Computed values

C<sub>10</sub>H<sub>10</sub>O<sub>4</sub>S<sub>2</sub> [No. 2] (at p = 6 GPa) was studied in HSE06+D3, where its longest distance from H to its first shell of neighbours equals 1.090 Å and its change in volume equals -19.40 %.

C<sub>18</sub>H<sub>10</sub>Cl<sub>2</sub>O<sub>2</sub>S<sub>2</sub> [No. 2] (uniaxial strain ε = -3.6% along [100]) was studied in r²SCAN+D3(BJ), where its longest distance from H to its first shell of neighbours equals 1.091 Å.